Simulation summary

[rev-vdW-DF2] SnBiSbTe4 in R3m, 2D form, 2-layer slab: cleavage energy E_cl = 0.33 J m⁻²
[PET-OMAD, anharmonic (SCPH) (on a structure that the potential relaxed and DFT didn't)] K3Bi in P6_3/mmc, temperature: 300: lowest static phonon frequency in the supercell at 300 K (SCPH, machine-learned potential) = 10 1/cm, SCPH static frequency of the lowest cell-doubling phonon at 300 K with an MLIP = 17 1/cm, anharmonicity measure σ^A at 300 K (SCPH, MLIP) = 0.36, MLIP-based SCPH lattice vibrational free energy at 300 K = -89.2 meV/atom, minimum T with no imaginary phonon modes (SCPH + MLIP) = 0.0 K
[r2SCAN+U+rVV10] Rb5Fe3Cl12 in Fmm2: mass per unit volume = 2.92 g/cm^3
[DFT-r2SCAN] TlNbO4 in P2/c: formation energy from the elements = -2.04 eV atom⁻¹
[HSEsol] wurtz-kesterite Ag2ZnSiS4: calculated E_g^dir = 3.01 eV, mass per unit volume = 4.47 g/cm^3, energy relative to competing phases = -27 meV/atom; vs experiment: band gap 3.28 eV (monoclinic, direct), density 4.366 g/cm³ (monoclinic, calculated from X-ray cell)
[r2SCAN, of the electrons alone, at long wavelengths] Na2Zr(OH)6 in P-3: double refraction = 0.068, refractive index n = 1.628
[DFT-PBE] TiPtSi in F-43m, (110) surface, 6.3 Å film: γ_surf = 2.06 J m⁻²
[DFT-r2SCAN] anatase-type ZrO2 in I4_1/amd: static dielectric constant ε_0 = 15.2; vs experiment: ZrO2 (phase not stated): static permittivity 25